With DFT-PBEsol, we obtain for HfSn3O8 (C222) a volume of the conventional unit cell (24 atoms) of 332.1 Å³.
With MACE-MPA-0+D3(BJ) (machine-learned potential), we obtain for AsSb3SeTe5 (Cm) a cell volume of 586.6 Å³, a number of formula units Z of 2 and a volume per atom of 29.33 Å³.
Calculations on MoVC (I-42d) with r2SCAN+SOC yield a unit cell volume of 285.3 Å³ and a number of formula units Z of 8.
Calculations on Zr2Ru3IrSi2Ge (Amm2) with DFT-PBEsol yield a unit-cell volume of 270.2 Å³ and a number of atoms in the cell of 18.